According to r2SCAN, NaLuRuH6 (space group F-43m, No. 216) has a formation energy per atom of -0.57 eV atom⁻¹.
According to r2SCAN, Ba6Ni25S27 (space group Pm-3m, No. 221) has a d(log moment)/d(log volume) of 4.13 and a bulk modulus of elasticity of 69.6 GPa.